| crystal | space group | case | method | remark | result |
|---|---|---|---|---|---|
| Y3ZrIr4 intermetallic | P4/mmm, #123 | - | r²SCAN | - | number of electrons in occupied 4d states per Y atom 2.1; band center ε_4d − E_F of occupied Y states -2.92 eV; number of electrons in occupied 4d states per Zr atom 2.9; band center ε_4d − E_F of occupied Zr states -3.62 eV; number of electrons in occupied 5d states per Ir atom 8.1; band center ε_5d − E_F of occupied Ir states -2.82 eV |
| Y6BSe3S2 | C2/m | - | r²SCAN | - | bulk resistivity times mean free path along the axis where the product is largest 28.4 ×10⁻¹⁶ Ω m² |
| NaVOBr3Cl | P1, #1 | - | r²SCAN | - | calculated smallest direct gap 0.846 eV |
| Na2CdBr4 | Cmmm | - | MACE-MPA-0 (machine-learned potential) | - | lowest zone-centre optic mode frequency (negative when imaginary) 47.29 cm⁻¹ |
| Ac3NpO7 | Cmcm | - | r2SCAN+U | - | E_hull 0.0 meV atom⁻¹; crystallographic density D_x 8.86 g/cm3 |
| Fe5SiB2 | I4/mcm, #140 | (101) slab, terminated by a half-occupied layer of Si over Fe | r²SCAN | - | WF 4.53 eV |
| Ag2VO2(PO4) (silver vanadium phosphorus oxide) | C2/m, #12 | (100) slab, terminated by O over O | r²SCAN | - | perpendicular relaxation of the outermost oxygen atoms away from the slab's central plane -0.21 angstrom |
| C18H15CrNO3 | P-1 | Cr vacancy | HSE | - | ε(0/1-) − E_v 1.41 eV; E_c − ε(0/1-) 2.57 eV; ε(1-/2-) − E_v 3.73 eV; E_c − ε(1-/2-) 0.25 eV |
| cesium sodium thallium chloride (Cs2NaTl3Cl6) | C2/m, #12 | - | r2SCAN+rVV10 | - | hole mass along an axis tilted 4° from [101] 2.5 m_e; m_h* along [10−1] 3.6 m_e; hole mass along the b-axis 4.1 m_e |
| Sc2Co3RhSn2 intermetallic | Fmmm, #69 | - | PBEsol+DMFT | - | largest persistent d-electron local moment in the paramagnet 0.394 Bohr magnetons; instantaneous d-shell moment (maximum over sites) 1.426 Bohr magnetons |
| KPrP4O12 | P21, #4 | - | r²SCAN | - | shear modulus G 35.4 GPa; modulus of elasticity in tension 84.9 GPa; Poisson coefficient 0.20; crystallographic density D_x 3.28 g/cm3; bulk modulus B 45.9 GPa; Ranganathan–Ostoja-Starzewski anisotropy index 0.39 |
| Y8RuIn2 | C2/m | - | r²SCAN | - | modulus of the indium nuclear quadrupole coupling e²Qq/h 92.2 MHz; highest-frequency In NQR line 14.9 MHz |
| MoCo6Ti5 intermetallic | Cmmm, #65 | - | r²SCAN | - | density of states within about 0.4 eV of the Fermi energy 0.563 states/eV per atom; spin polarisation near the Fermi level 58.45 %; max. atomic spin moment m_s 1.537 Bohr magnetons |
| Y3Co2Pd intermetallic | P4/mmm, #123 | - | r²SCAN | - | N(E_F) 0.39 per eV per atom |
| Ba2ScSbO6 | Fm-3m | - | GGA-PBEsol | - | lowest zone-centre optic mode frequency (negative when imaginary) 102.1 cm⁻¹; average lattice thermal conductivity at room temperature 7.036 W/mK; mean κ_lat of the monoisotopic crystal at room temperature 7.067 W/mK |
| In3Se2S2 | R-3m, #166 | - | r2SCAN+rVV10 | - | formation energy from the elements -0.67 eV/atom |
| Fr2Ga2SeS3 | P1, #1 | - | r²SCAN | - | r2SCAN band gap without spin-orbit coupling 3.40 eV |
| cubic hafnium pyrovanadate | Pa-3, #205 | vacancy on the Hf sublattice (v(Hf)), growth conditions giving the lowest defect formation energy | r2SCAN with HSE06 band edges | - | defect formation energy at the valence band maximum (q = +3) 3.68 eV; defect formation energy at the valence band maximum (q = +1) 5.95 eV; defect formation energy at the valence band maximum (q = 0) 7.39 eV; defect formation energy at the valence band maximum (q = -1) 9.11 eV; defect formation energy at the valence band maximum (q = -4) 16.70 eV |
| titanium tantalum oxide (TiTaO4) | Cmm2, #35 | - | r2SCAN+U | - | avg. Bader vol. (Ti) 8.2 Å^3; avg. Bader vol. (Ta) 9.0 Å^3; avg. Bader vol. (O) 12.8 Å^3 |
| film of V2AlC(0001) on ZnAs(100) | - | - | r2SCAN+rVV10 | this method failed a lab check: work of separation | work of separation per unit area 3.30 J m⁻² |
| MgIn2Te4 (magnesium indium telluride) | I-4, #82 | - | r2SCAN+rVV10 | - | single-axis rms displacement u_rms (Mg, 298 K) 0.139 angstrom; single-axis rms displacement u_rms (In, 298 K) 0.132 angstrom; single-axis rms displacement u_rms (Te, 298 K) 0.128 angstrom |
| lanthanum gallium telluride (LaGaTe2) | P21/m, #11 | - | r2SCAN+rVV10 shifted to the HSE06 gap | - | refractive index n_b at 589 nm 4.27; principal refractive index at 589 nm (axis inclined 3° to c) 4.53; refractive index at 589 nm nearly normal to the bc plane 4.92 |
| FeB-type hafnium monosilicide | - | - | r²SCAN | - | density of states within about 0.4 eV of the Fermi energy 0.252 states/eV per atom; VRH shear modulus G 102.8 GPa; VRH Young's modulus 253.8 GPa; Poisson's ratio (Hill) 0.234; polycrystalline longitudinal elastic wave velocity v_l 5.407 km/s; polycrystalline transverse sound velocity 3.185 km/s |
| MoF5 (molybdenum pentafluoride) | C2/c, #15 | - | r2SCAN+U+rVV10 | - | avg. Bader vol. (Mo) 9.1 Å^3; avg. Bader vol. (F) 14.5 Å^3 |